With r2SCAN+SOC, we obtain for the (10-10) surface of Cs3ClBr2 (space group P-3m1) (4.3 Å film) (remark: doubtful: it includes the strain energy of another functional's geometry) a surface energy of 0.2 J/m². Calculations on the (100) surface of Sb4O5Cl2 (space group P21/c) with r2SCAN+rVV10 yield a surface energy of 0.3 J/m². Calculations on the (131) surface of PtLi2O3 (space group Fddd) with r2SCAN meta-GGA yield a surface energy of 1.6 J/m². With r2SCAN meta-GGA, we obtain for the (113) surface of Pt6FeTm (space group P4/mmm) a surface energy of 2.0 J/m². With r2SCAN meta-GGA, we obtain for the (001) surface of MnCoP4 (space group P21212) (no spin) a surface energy of 1.8 J/m². With r2SCAN meta-GGA, we obtain for the (105) surface of Sc2Cd2Ba3As2O5 (space group I4/mmm) (remark: may be polar) a surface energy of 0.9 J/m². With r2SCAN meta-GGA, we obtain for the (100) surface of Al4Mg8La (space group I4/mmm) a surface energy of 0.8 J/m². With vdW-DF-cx, we obtain for the (110) surface of TaCo4Al5 (space group P4/mmm) (6.0 Å film) (remark: doubtful: it includes the strain energy of another functional's geometry) a surface energy of 2.6 J/m².